Computed values

When a samarium-on-strontium substitution ($\mathrm{Sm_{Sr}}$) in brownmillerite Sr$_2$In$_2$O$_5$ (at the defect's most favorable μ limit) is calculated with r2SCAN with HSE06 band edges, the E$_{form}$ at the VBM (q = +1) is -1.55 eV and the E$_{form}$ at the VBM (q = 0) is 0.73 eV.

When Na$_5$Fe$_2$(CO$_3$)$_2$(PO$_4$)$_2$ in Pm, no. 6 is calculated with r2SCAN+U, the hole effective mass along [100] is 5.3 m0.

When Co4Al3Si in P4/mmm (at 5 GPa) is calculated with DFT-LDA, the D(E) averaged from about 0.2 eV below to about 0.2 eV above E$_F$ is 0.697 states/eV per atom, the electron spin polarization in an energy window around E$_F$ is 1.32 % and the max. atomic spin moment m$_s$ is 0.098 μB.

When Rh$_2$PdPt$_3$ in P4/mmm, no. 123 is calculated with r2SCAN meta-GGA, the Rh 4d partial density of states at the Fermi level per eV per Rh atom is 1.64, the Pd 4d partial density of states at the Fermi level per eV per Pd atom is 1.26 and the Pt 5d partial density of states at the Fermi level per eV per Pt atom is 1.15.

We ran r2SCAN+rVV10 on Ir$_4$Si$_5$ (001) [P2$_1$/m] on top of Cu$_2$CdGeTe$_4$ (001) [I$\bar{4}$2m] and found that its shortest interatomic distance across the interface is 2.46 Å and its interface dipole Δ is 0.262 eV.

We ran r2SCAN+rVV10 on amorphous (Nb$_2$O$_5$)$_{0.408}$(SiO$_2$)$_{0.592}$ (remark: a learned potential made the glass; the cells have voids) and found that its mass density ρ$_m$ is 3.37 g/cc.

We ran r2SCAN+rVV10 on Rb$_3$NpCl$_7$ in Cm, no. 8 and found that its mean atomic volume is 33 Å³ per atom.

We ran HSE06 hybrid DFT on a titanium-on-germanium substitution ($\mathrm{Ti_{Ge}}$) in α-quartz germanium oxide in P3$_1$21, no. 152 and found that its magnetic moment (q = +1) is 1 μB and its magnetic moment (q = 0) is 0 μB.

When electrons in Zn5Al2S8 in I-4m2 is calculated with r2SCAN+SOC, the maximum PF/τ at 300 K is 4.3 ×10¹⁰ W/(m K² s), the maximum PF/τ at 600 K is 16 ×10¹⁰ W/(m K² s) and the maximum PF/τ at 900 K is 35 ×10¹⁰ W/(m K² s).

When a calcium-on-iridium substitution ($\mathrm{Ca_{Ir}}$) in NbIr in P4/mmm, no. 123 (1 of 16 replaced) is calculated with r2SCAN meta-GGA, the substitution energy E$_{sub}$ is 3.4 eV.

When Ba$_4$As$_2$S in I$\bar{4}$2d, no. 122 is calculated with r2SCAN meta-GGA (remark: signs depend on the cell's orientation), the d14 coefficient for second-harmonic generation is 11.8 pm/V.

When Sb on Si's site next to Sb on Si's site in zinc-blende SiGe in F-43m (an ordered alloy) is calculated with HSE06 hybrid DFT, the binding energy (positive = bound) for p-type limit, E$_F$ = E$_v$ is -0.32 eV, the binding energy (positive = bound) for E$_F$ = E$_v$ + E$_g$/2 is -0.32 eV, the binding energy (positive = bound) for n-type limit, E$_F$ = E$_c$ is -0.32 eV and the binding energy (positive = bound) for neutral defects is -0.32 eV.

We ran r2SCAN meta-GGA on monoclinic silicon pyrophosphate and found that its band gap pressure coefficient is 75.5 meV/GPa, its calculated volume deformation potential of the band gap a$_V$ is -6.38 eV and its bulk modulus −V(∂P/∂V) is 84.4 GPa.

When Y$_2$Ni$_{17}$ in R$\bar{3}$m, no. 166 is calculated with r2SCAN meta-GGA, the n(Y 4d) per atom summed over filled states is 2.3, the barycentre of the filled part of the Y 4d band referenced to the Fermi energy is -2.89 eV, the n(Ni 3d) per atom summed over filled states is 8.8 and the barycentre of the filled part of the Ni 3d band referenced to the Fermi energy is -2.18 eV.

When Y2Mg3Ga2 in C2/m is calculated with r2SCAN meta-GGA, the mean atomic volume is 23 Å³ per atom.

We ran TASK on LiHfPtTl in F$\bar{4}$3m, no. 216 and found that its harmonic average of the effective mass of holes over crystal directions is 0.416 m0.